r²SCAN predicts that MgAgIn2 (I4/mmm) has a hyperbolic bandwidth of 0.00 eV and an average interband ε₂ between 800 and 2500 nm of 65. r²SCAN predicts that Sc₂PtAl₃ (R3̄m) has an intensity reflection coefficient at 450 nm of 46 %, an intensity reflection coefficient at 550 nm of 57 %, an intensity reflection coefficient at 633 nm of 60 % and an intensity reflection coefficient at 650 nm of 59 %. r2SCAN + spin-orbit coupling predicts that conduction electrons in zinc telluride has a peak thermoelectric power factor per relaxation time at 300 K of 11 ×10¹⁰ W/(m K² s), a peak thermoelectric power factor per relaxation time at 600 K of 41 ×10¹⁰ W/(m K² s) and a peak thermoelectric power factor per relaxation time at 900 K of 88 ×10¹⁰ W/(m K² s). r2SCAN with HSE06 band edges gives an Al atom occupying a Ge lattice site (Al_Ge) in lithium calcium germanate (I4̄2m) a spectral width of the emission at T = 300 K (e⁻ capture, initial q = 0) of 0.77 eV. r²SCAN gives PdRuF₆ (P3̄1c) a m_h* (ab plane) of 8.8 m₀ and a hole eff. mass (c direction) of 2.7 m₀. r²SCAN predicts that MgTi₃N₄(100) surface (Pm3̄m) has an E_surf of 1.37 J/m2. r²SCAN predicts that BaAg₄As₃ (P4/mmm) has a plasma frequency of 3.48 eV, a √⟨v_F²⟩ of 6.27 ×10⁵ m/s, a ρ·λ of 26.5 ×10⁻¹⁶ Ω m², a minimum unscreened plasma frequency of 3.41 eV, an ω_p,max of 3.61 eV and a ρ × λ (best axis) of 23.5 ×10⁻¹⁶ Ω m². r²SCAN gives MgScRhO₄ (Imma) (temperature: 600 K) a κ_L,a of 15 W m-1 K-1, a κ_L along b of 18 W m-1 K-1 and a c-axis lattice thermal conductivity of 14 W m-1 K-1. r²SCAN predicts that Mg₇Pd₂Ga₂ (C2/m) has an elastic tensor component C44 of 42.4 GPa, an elastic tensor component C55 of 32.7 GPa, an elastic tensor component C66 of 47.2 GPa, an elastic tensor component C15 of -5.4 GPa, an elastic tensor component C25 of 11.9 GPa and an elastic tensor component C35 of 0.8 GPa. PBEsol predicts that CaCu₄P₂ (R3̄m) has a wavenumber of the lowest-lying optical phonon at the Brillouin zone centre (negative if imaginary) of 95.14 cm⁻¹. r²SCAN predicts that Ca₂Pt₂Ga (Immm) has an imaginary dielectric function ε_2 (interband only) at 0.5 eV of 71, an imaginary dielectric function ε_2 (interband only) at 0.75 eV of 42, an imaginary dielectric function ε_2 (interband only) at 1 eV of 18, an imaginary dielectric function ε_2 (interband only) at 1.25 eV of 13, an imaginary dielectric function ε_2 (interband only) at 1.5 eV of 10 and an imaginary dielectric function ε_2 (interband only) at 2 eV of 7.5. r²SCAN predicts that LaBi₅O₉ (Cm) has a maximum electronic contribution to the Pockels coefficient of 2.23 pm/V. r²SCAN gives Ni₄GeSi (Pnma) an unscreened Drude plasma energy of 2.95 eV, a smallest eigenvalue of the unscreened plasma frequency tensor of 2.71 eV, an energy of the lowest-lying plasmon of 19.33 eV, a localized surface plasmon resonance quality factor −ε_1/ε_2 at 633 nm of 0.04, a total solar absorptance of an opaque surface of 44 % and a daylight transmission at 10 nm thickness of 22 %. r²SCAN predicts that MgInF₃ (Pm3̄m) has a volume of 13.5 Å^3/atom. r2SCAN + spin-orbit coupling gives conduction electrons in Ag₂Al₂GeO₆ (C2/m) a thermopower S with 1e+18 carriers/cm³ at 300 K of -420 μV K⁻¹, a thermopower S with 1e+19 carriers/cm³ at 300 K of -228 μV K⁻¹ and a thermopower S with 1e+20 carriers/cm³ at 300 K of -78 μV K⁻¹. r2SCAN+U gives Na₂Sc₂VO₆ (C2/m) a magnetization of 0.087 T.